Calculated properties

Within optB88-vdW, SnGeS₃ (#14) is found to have a unit-cell volume (Z = 4) of 499.8 Å³.

La4AsO2 (C2/m) was studied in r²SCAN+rVV10, where its unit-cell volume (Z = 2) equals 340.8 Å³.

Ca2MgPd3As4 (P-4m2) was studied in r2SCAN, where its unit-cell volume equals 195.9 Å³ and its number of atoms in the cell equals 10.

Within r2SCAN, NiAs-type TiS is found to have a unit-cell volume of 59.28 Å³ and a number of formula units Z of 2.

Within r2SCAN, Sc₂MgIn (#225) is found to have a unit-cell volume (Z = 4) of 357.3 Å³.

Within SevenNet-0+D3(BJ) (machine-learned potential), cubic double perovskite Cs₂AgInBr₆ is found to have a unit-cell volume of 1356 Å³ and a number of formula units Z of 4.

Within r2SCAN, Ni₁₃Ga₉ (#12) is found to have a unit-cell volume of 525.8 Å³ and a number of atoms in the cell of 44.

Within LDA, BaAg2S2 (P-3m1) is found to have a unit-cell volume of 111.0 Å³ and a number of formula units Z of 1.